Simulation summary

DFT-r2SCAN gives the 119Sn Mössbauer spectrum of CeRhSn (space group P-62m) a Sn Mössbauer isomer shift with respect to CaSnO3 or SnO2 of 1.76 mm/s. r2SCAN+rVV10 gives 119Sn Mössbauer spectroscopy of Rb2SnTe4Zn (space group I-42m) a Sn Mössbauer isomer shift with respect to CaSnO3 or SnO2 of 1.82 mm/s, a Mössbauer quadrupole splitting of tin of 0.18 mm/s, a Vzz at the Sn nucleus of -2.12 ×10²¹ V/m² and an asymmetry parameter η of the Sn EFG tensor of 0.00. DFT-r2SCAN gives the 119Sn Mössbauer spectrum of Ra3CaSn2O6 (space group P-3m1) a Sn Mössbauer isomer shift with respect to CaSnO3 or SnO2 of 1.79 mm/s, a Mössbauer quadrupole splitting of tin of 2.02 mm/s, a Vzz at the Sn nucleus of -24.4 ×10²¹ V/m² and an asymmetry parameter η of the Sn EFG tensor of 0.00. DFT-r2SCAN gives 119Sn Mössbauer spectroscopy of La2Rh2Sn (space group C2/c) a Sn Mössbauer isomer shift with respect to CaSnO3 or SnO2 of 1.72 mm/s, a Mössbauer quadrupole splitting of tin of -0.24 mm/s, a Vzz at the Sn nucleus of 2.91 ×10²¹ V/m² and an asymmetry parameter η of the Sn EFG tensor of 0.28. DFT-r2SCAN predicts that 119Sn Mössbauer spectroscopy of AgCa8Sn2 (space group C2/m) has a Sn Mössbauer isomer shift with respect to CaSnO3 or SnO2 of 1.84 mm/s, a Mössbauer quadrupole splitting of tin of 0.45 mm/s, a Vzz at the Sn nucleus of 4.72 ×10²¹ V/m² and an asymmetry parameter η of the Sn EFG tensor of 0.99. DFT-r2SCAN gives 119Sn Mössbauer spectroscopy of CoRu2Sc4Sn (space group R-3m) a Sn Mössbauer isomer shift with respect to CaSnO3 or SnO2 of 1.70 mm/s, a Mössbauer quadrupole splitting of tin of 0.07 mm/s, a Vzz at the Sn nucleus of -0.90 ×10²¹ V/m² and an asymmetry parameter η of the Sn EFG tensor of 0.00. r2SCAN+rVV10 gives 119Sn Mössbauer spectroscopy of LiRbSe2Sn (space group C2/m) a Sn Mössbauer isomer shift with respect to CaSnO3 or SnO2 of 2.87 mm/s, a Mössbauer quadrupole splitting of tin of 1.05 mm/s, a Vzz at the Sn nucleus of -12.4 ×10²¹ V/m² and an asymmetry parameter η of the Sn EFG tensor of 0.34. r2SCAN+rVV10 predicts that 119Sn Mössbauer spectroscopy of La3SnTe2 (space group Immm) has a Sn Mössbauer isomer shift with respect to CaSnO3 or SnO2 of 1.96 mm/s, a Mössbauer quadrupole splitting of tin of -0.33 mm/s, a Vzz at the Sn nucleus of 3.66 ×10²¹ V/m² and an asymmetry parameter η of the Sn EFG tensor of 0.69. DFT-r2SCAN predicts that 119Sn Mössbauer spectroscopy of AgAlSn2Sr (space group I-4m2) has a Sn Mössbauer isomer shift with respect to CaSnO3 or SnO2 of 1.85 mm/s, a Mössbauer quadrupole splitting of tin of -1.02 mm/s, a Vzz at the Sn nucleus of 10.9 ×10²¹ V/m² and an asymmetry parameter η of the Sn EFG tensor of 0.89. DFT-r2SCAN gives 119Sn Mössbauer spectroscopy of LiMgPd4Sn2 (space group R-3m) a Sn Mössbauer isomer shift with respect to CaSnO3 or SnO2 of 1.44 mm/s, a Mössbauer quadrupole splitting of tin of -0.06 mm/s, a Vzz at the Sn nucleus of 0.67 ×10²¹ V/m² and an asymmetry parameter η of the Sn EFG tensor of 0.00. DFT-r2SCAN predicts that 119Sn Mössbauer spectroscopy of CuNbRuSn (space group F-43m) has a Sn Mössbauer isomer shift with respect to CaSnO3 or SnO2 of 1.16 mm/s and a Mössbauer quadrupole splitting of tin of 0.00 mm/s. DFT-r2SCAN predicts that 119Sn Mössbauer spectroscopy of AgPdSn2Sr (space group I-4m2) has a Sn Mössbauer isomer shift with respect to CaSnO3 or SnO2 of 1.91 mm/s, a Mössbauer quadrupole splitting of tin of -0.79 mm/s, a Vzz at the Sn nucleus of 9.52 ×10²¹ V/m² and an asymmetry parameter η of the Sn EFG tensor of 0.12. DFT-r2SCAN predicts that 119Sn Mössbauer spectroscopy of RuSnY2 (space group P4/mmm) has a Sn Mössbauer isomer shift with respect to CaSnO3 or SnO2 of 2.12 mm/s, a Mössbauer quadrupole splitting of tin of 1.37 mm/s, a Vzz at the Sn nucleus of -16.5 ×10²¹ V/m² and an asymmetry parameter η of the Sn EFG tensor of 0.00. DFT-r2SCAN predicts that 119Sn Mössbauer spectroscopy of CdO4Rb2Sn (space group I-4) has a Sn Mössbauer isomer shift with respect to CaSnO3 or SnO2 of 0.61 mm/s, a Mössbauer quadrupole splitting of tin of -0.49 mm/s, a Vzz at the Sn nucleus of 5.95 ×10²¹ V/m² and an asymmetry parameter η of the Sn EFG tensor of 0.00. DFT-r2SCAN gives the 119Sn Mössbauer spectrum of Tl2SnF4 (space group P21/m) a Sn Mössbauer isomer shift with respect to CaSnO3 or SnO2 of 3.06 mm/s, a Mössbauer quadrupole splitting of tin of 2.04 mm/s, a Vzz at the Sn nucleus of -24.1 ×10²¹ V/m² and an asymmetry parameter η of the Sn EFG tensor of 0.37. DFT-r2SCAN predicts that 119Sn Mössbauer spectroscopy of PtSnY2 (space group P2_1/m) has a Sn Mössbauer isomer shift with respect to CaSnO3 or SnO2 of 1.82 mm/s, a Mössbauer quadrupole splitting of tin of 0.45 mm/s, a Vzz at the Sn nucleus of -5.09 ×10²¹ V/m² and an asymmetry parameter η of the Sn EFG tensor of 0.67. r2SCAN+rVV10 gives the 119Sn Mössbauer spectrum of AgGaSnS4 (space group I-4) a Sn Mössbauer isomer shift with respect to CaSnO3 or SnO2 of 1.39 mm/s, a Mössbauer quadrupole splitting of tin of 0.15 mm/s, a Vzz at the Sn nucleus of -1.84 ×10²¹ V/m² and an asymmetry parameter η of the Sn EFG tensor of 0.00. DFT-r2SCAN gives the 119Sn Mössbauer spectrum of Mg4Zn3Sn (space group P4/mmm) a Sn Mössbauer isomer shift with respect to CaSnO3 or SnO2 of 2.21 mm/s, a Mössbauer quadrupole splitting of tin of 0.13 mm/s, a Vzz at the Sn nucleus of -1.58 ×10²¹ V/m² and an asymmetry parameter η of the Sn EFG tensor of 0.00. r2SCAN+rVV10 predicts that 119Sn Mössbauer spectroscopy of Ag2Se2Sn (space group C2/c) has a Sn Mössbauer isomer shift with respect to CaSnO3 or SnO2 of 3.64 mm/s, a Mössbauer quadrupole splitting of tin of 0.85 mm/s, a Vzz at the Sn nucleus of -9.74 ×10²¹ V/m² and an asymmetry parameter η of the Sn EFG tensor of 0.59. DFT-r2SCAN gives the 119Sn Mössbauer spectrum of MnSn2TeO8 (space group Cmmm) a Sn Mössbauer isomer shift with respect to CaSnO3 or SnO2 of 0.22 mm/s, a Mössbauer quadrupole splitting of tin of 0.56 mm/s, a Vzz at the Sn nucleus of -6.73 ×10²¹ V/m² and an asymmetry parameter η of the Sn EFG tensor of 0.03. DFT-r2SCAN predicts that the 119Sn Mössbauer spectrum of Mn4SnS8 (space group R-3m) has a Sn Mössbauer isomer shift with respect to CaSnO3 or SnO2 of 2.98 mm/s, a Mössbauer quadrupole splitting of tin of 0.36 mm/s, a Vzz at the Sn nucleus of -4.39 ×10²¹ V/m² and an asymmetry parameter η of the Sn EFG tensor of 0.00. r2SCAN+rVV10 predicts that 119Sn Mössbauer spectroscopy of Ge2SnTe3 (space group P-3m1) has a Sn Mössbauer isomer shift with respect to CaSnO3 or SnO2 of 3.40 mm/s, a Mössbauer quadrupole splitting of tin of 0.07 mm/s, a Vzz at the Sn nucleus of -0.85 ×10²¹ V/m² and an asymmetry parameter η of the Sn EFG tensor of 0.00. DFT-r2SCAN predicts that the 119Sn Mössbauer spectrum of AcSnSbO6 (space group P-31c) has a Sn Mössbauer isomer shift with respect to CaSnO3 or SnO2 of 0.14 mm/s, a Mössbauer quadrupole splitting of tin of -0.35 mm/s, a Vzz at the Sn nucleus of 4.19 ×10²¹ V/m² and an asymmetry parameter η of the Sn EFG tensor of 0.00.